Task: estimate the PBE result for BaHgGe2Se6 (C2).
Answer: crystal density 5.09 g/cm3, energy relative to competing phases 48 meV/atom and cohesive energy (E_coh) 3.14 eV atom⁻¹

Task: estimate the r2SCAN result for ScTa4N5 (scandium tantalum nitride) (No. 194).
Answer: crystal density 12.97 g/cm3, energy relative to competing phases 23 meV/atom, cohesive energy (E_coh) 7.52 eV atom⁻¹ and electronic density of states at the Fermi level N(EF) 0.02 per eV per atom

Task: estimate the r2SCAN result for KCaCuF6 (potassium calcium copper fluoride) (No. 166).
Answer: crystal density 3.05 g/cm3 and cohesive energy (E_coh) 4.18 eV atom⁻¹

Task: estimate the r2SCAN result for Y2Be2O5 (yttrium beryllium oxide) (No. 15).
Answer: crystal density 4.99 g/cm3, energy relative to competing phases 77 meV/atom and cohesive energy (E_coh) 6.74 eV atom⁻¹

Task: estimate the PBE result for NaBiO2 (sodium bismuth oxide) (No. 15).
Answer: crystal density 6.79 g/cm3, energy relative to competing phases -17 meV/atom and cohesive energy (E_coh) 3.82 eV atom⁻¹

Task: estimate the PBE result for Lu3GaN (Pm-3m).
Answer: crystal density 10.32 g/cm3, cohesive energy (E_coh) 5.04 eV atom⁻¹ and electronic density of states at the Fermi level N(EF) 0.36 per eV per atom

Task: estimate the r2SCAN result for Cs2AgHgF6 (cesium silver mercury fluoride) (No. 136).
Answer: crystal density 6.04 g/cm3, energy relative to competing phases 5 meV/atom and cohesive energy (E_coh) 3.14 eV atom⁻¹

Q: What does PBE give for AgBrCl4 (C2221)?
A: The crystal density is 2.31 g/cm3, the energy relative to competing phases is 55 meV/atom and the cohesive energy (E_coh) is 1.77 eV atom⁻¹.

Q: What does r2SCAN give for ScP3O9 (No. 155)?
A: The crystal density is 2.67 g/cm3 and the cohesive energy (E_coh) is 5.69 eV atom⁻¹.
As measured, ScP3O9 (I-43d) has a density of 2.53 g/cm³ (calculated from X-ray cell).

Q: What does r2SCAN give for Ca3Mn4N7 (calcium manganese nitride) (No. 1)?
A: The crystal density is 4.67 g/cm3, the energy relative to competing phases is 125 meV/atom and the cohesive energy (E_coh) is 4.48 eV atom⁻¹.

Task: estimate the r2SCAN result for BaMg4P (barium magnesium phosphide) (No. 63).
Answer: crystal density 3.00 g/cm3, energy relative to competing phases 123 meV/atom, cohesive energy (E_coh) 2.44 eV atom⁻¹ and electronic density of states at the Fermi level N(EF) 0.48 per eV per atom

Task: estimate the r2SCAN result for Cs2SrPbSn3 (P21/m).
Answer: crystal density 5.00 g/cm3, energy relative to competing phases 16 meV/atom and cohesive energy (E_coh) 2.73 eV atom⁻¹

Task: estimate the r2SCAN+U+rVV10 result for Co4I3Br3Cl2 (No. 3).
Answer: crystal density 4.14 g/cm3 and energy relative to competing phases 48 meV/atom

Task: estimate the PBE result for Sc2WB6 (P6/mmm).
Answer: crystal density 6.71 g/cm3, energy relative to competing phases 35 meV/atom, cohesive energy (E_coh) 6.80 eV atom⁻¹ and electronic density of states at the Fermi level N(EF) 0.11 per eV per atom

Q: What does r2SCAN give for TaCoGe (tantalum cobalt germanide) (No. 129)?
A: The crystal density is 12.39 g/cm3, the cohesive energy (E_coh) is 5.83 eV atom⁻¹ and the electronic density of states at the Fermi level N(EF) is 0.34 per eV per atom.

Q: What does r2SCAN give for CsCo2F6 (cesium cobalt fluoride) (No. 227)?
A: The crystal density is 4.43 g/cm3, the cohesive energy (E_coh) is 4.20 eV atom⁻¹ and the electronic density of states at the Fermi level N(EF) is 0.54 per eV per atom.

Q: What does r2SCAN+rVV10 give for Na3Cu3P2 (sodium copper phosphide) (No. 166)?
A: The crystal density is 3.71 g/cm3, the energy relative to competing phases is -8 meV/atom and the cohesive energy (E_coh) is 3.24 eV atom⁻¹.

Q: What does r2SCAN give for perovskite TiCdO3 (No. 62)?
A: The crystal density is 6.30 g/cm3, the energy relative to competing phases is 27 meV/atom and the cohesive energy (E_coh) is 5.38 eV atom⁻¹.
In experiments on TiCdO3 (Pnma), the density is 6.5 g/cm³ (orthorhombic, 298 K).

Q: What does r2SCAN+U give for MnPb2TeO6 (No. 225)?
A: The crystal density is 8.66 g/cm3 and the energy relative to competing phases is 27 meV/atom.
In experiments on MnPb2TeO6 (Fm-3m), the density is 8.643 g/cm³ (cubic, single crystal, X-ray density).

Q: What does r2SCAN+rVV10 give for CsTlO2 (cesium thallium oxide) (No. 122)?
A: The crystal density is 7.21 g/cm3, the energy relative to competing phases is 12 meV/atom and the cohesive energy (E_coh) is 3.34 eV atom⁻¹.

Task: estimate the r2SCAN result for the Li-Y-Co compound LiYCo2 (No. 51).
Answer: crystal density 5.01 g/cm3, cohesive energy (E_coh) 3.81 eV atom⁻¹ and electronic density of states at the Fermi level N(EF) 0.59 per eV per atom

Q: What does r2SCAN give for Zr2BeP2 (P63/mmc)?
A: The crystal density is 5.40 g/cm3, the energy relative to competing phases is 112 meV/atom, the cohesive energy (E_coh) is 5.53 eV atom⁻¹ and the electronic density of states at the Fermi level N(EF) is 0.25 per eV per atom.

Q: What does PBEsol give for AcCuSi (actinium copper silicide) (No. 194)?
A: The crystal density is 7.85 g/cm3 and the electronic density of states at the Fermi level N(EF) is 0.43 per eV per atom.

Q: What does r2SCAN+rVV10 give for BaAgAuTe2 (Pnma)?
A: The crystal density is 7.91 g/cm3 and the cohesive energy (E_coh) is 3.71 eV atom⁻¹.